Computed values

Formula	Space group	Functional	Result
BaTi2P2O	P4/mmm	DFT (PBEsol)	unit cell volume 109.1 Å³; number of atoms in the cell 6
CuSiO3	Pmc21	r2SCAN+U	cell volume (Z = 4) 228.8 Å³; volume per atom 11.44 Å³
Cs2N3Cl	P4/mbm	DFT (PBEsol)	unit cell volume 302.9 Å³; number of atoms in the cell 12
ScRhIr2	P4/mmm	N12-SX	unit cell volume (Z = 1) 59.94 Å³
Ir2FeAl	Fm-3m	r2SCAN meta-GGA	volume of the unit cell (Z = 4) 216.5 Å³
Pb3HgSe3Te	R3m	GFN1-xTB (tight binding)	cell volume V (hexagonal axes, 24 atoms) 628.0 Å³
almandine (Fe3Al2Si3O12)	-	AM05	conventional cell volume 1522 Å³; number of formula units Z 8
Sn8SSe7	Pm	rev-vdW-DF2	cell volume V (16 atoms) 430.4 Å³
Cd4ZnS5	R3m	r2SCAN+rVV10	cell volume V (hexagonal axes) 715.5 Å³; number of formula units Z 3; volume per atom 23.85 Å³
SiS2	P42/nmc	PBE+D3(BJ)	cell volume (Z = 2) 122.7 Å³
Cs3Cd2VS6	C2/c	r2SCAN meta-GGA	cell volume V 1610 Å³; number of atoms in the cell 48; volume per atom 33.55 Å³
rock-salt barium sulfide	-	PET-OMAD-S (machine-learned potential)	unit cell volume (8 atoms) 255.5 Å³
Mn2Be3Si	R-3m	r2SCAN meta-GGA	unit cell volume (hexagonal axes) 177.3 Å³; number of formula units Z 3
Cd4SSe2Te	P3m1	DFT (PBEsol)	unit cell volume (8 atoms) 234.0 Å³
MnCuHg2	P4/mmm	DFT-LDA	volume of the unit cell (Z = 1) 59.98 Å³
K4Na4Tl3InAl4F24	P-42m	r2SCAN+rVV10	unit cell volume 540.4 Å³; number of formula units Z 1
MgPt	P213	r2SCAN meta-GGA	volume of the conventional unit cell 128.2 Å³; number of formula units Z 4
BaNiSe2O8	R-3	MS0	unit-cell volume (hexagonal axes, 36 atoms) 498.2 Å³
CsSn	I4_1/a	r2SCAN meta-GGA	cell volume V (Z = 16) 1761 Å³; volume per atom 55.04 Å³
LaCuO2	Pa-3	r2SCAN+U	unit cell volume (Z = 4) 237.0 Å³
GaSeTe	P1	HSE06 hybrid DFT	volume of the unit cell (Z = 2) 170.7 Å³
Sc5PdAl4	P4/mmm	r2SCAN meta-GGA	cell volume V (Z = 1) 189.3 Å³
Na2OsO5	Cc	r2SCAN meta-GGA	unit-cell volume (32 atoms) 446.7 Å³; volume per atom 13.96 Å³
Nb2MoRu	Fm-3m	DFT (PBEsol)	unit cell volume 253.0 Å³; number of atoms in the cell 16